First-principles data

At the DFT-r2SCAN level, NaSr₂MnH₆ (No. 225) shows a mean Bader basin volume (Na) of 8.1 Å³, a mean Bader basin volume (Sr) of 18.5 Å³, a mean Bader basin volume (Mn) of 12.6 Å³ and a mean Bader basin volume (H) of 9.2 Å³.

According to DFT-r2SCAN, Cs₂PbCdF₆ (No. 225) has a mean Bader basin volume (Cs) of 34.7 Å³, a mean Bader basin volume (Pb) of 20.5 Å³, a mean Bader basin volume (Cd) of 14.0 Å³ and a mean Bader basin volume (F) of 16.2 Å³.

According to r2SCAN+U, FePO₄·H₂O (No. 15) has a mean Bader basin volume (Fe) of 7.7 Å³, a mean Bader basin volume (H) of 1.4 Å³, a mean Bader basin volume (P) of 2.7 Å³ and a mean Bader basin volume (O) of 14.9 Å³.

At the r2SCAN+rVV10 level, NaLiHfBr6 (P-31c) shows a mean Bader basin volume (Na) of 9.7 Å³, a mean Bader basin volume (Li) of 3.8 Å³, a mean Bader basin volume (Hf) of 12.5 Å³ and a mean Bader basin volume (Br) of 37.7 Å³.

According to r2SCAN+rVV10, Rb₅SrNbAs₄ (No. 9) has a mean Bader basin volume (Rb) of 30.3 Å³, a mean Bader basin volume (Sr) of 22.9 Å³, a mean Bader basin volume (Nb) of 17.6 Å³ and a mean Bader basin volume (As) of 46.8 Å³.

At the r2SCAN+rVV10 level, La₆Ru₂PdBr₃ (No. 12) shows a mean Bader basin volume (La) of 25.1 Å³, a mean Bader basin volume (Ru) of 30.9 Å³, a mean Bader basin volume (Pd) of 31.9 Å³ and a mean Bader basin volume (Br) of 35.9 Å³.

According to DFT-r2SCAN, K₂SrCu₃F₁₂ (No. 166) has a mean Bader basin volume (K) of 21.7 Å³, a mean Bader basin volume (Sr) of 15.9 Å³, a mean Bader basin volume (Cu) of 7.4 Å³ and a mean Bader basin volume (F) of 14.5 Å³.

At the DFT-r2SCAN level, AcGeF₇ (No. 11) shows a mean Bader basin volume (Ac) of 20.7 Å³, a mean Bader basin volume (Ge) of 5.3 Å³ and a mean Bader basin volume (F) of 14.9 Å³.

According to DFT-r2SCAN, Sc₄Ru₂PdZn (No. 166) has a mean Bader basin volume (Sc) of 10.6 Å³, a mean Bader basin volume (Ru) of 25.9 Å³, a mean Bader basin volume (Pd) of 23.0 Å³ and a mean Bader basin volume (Zn) of 19.0 Å³.

At the DFT-r2SCAN level, Ba₂NbO₃N (No. 63) shows a mean Bader basin volume (Ba) of 23.8 Å³, a mean Bader basin volume (Nb) of 9.3 Å³, a mean Bader basin volume (O) of 14.7 Å³ and a mean Bader basin volume (N) of 13.4 Å³.

According to DFT-r2SCAN, La3Ru2Ag (P4/mmm) has a mean Bader basin volume (La) of 22.0 Å³, a mean Bader basin volume (Ru) of 25.3 Å³ and a mean Bader basin volume (Ag) of 28.4 Å³.

According to DFT-r2SCAN, MnPd₆Zn₅ (No. 65) has a mean Bader basin volume (Mn) of 10.8 Å³, a mean Bader basin volume (Pd) of 16.9 Å³ and a mean Bader basin volume (Zn) of 11.4 Å³.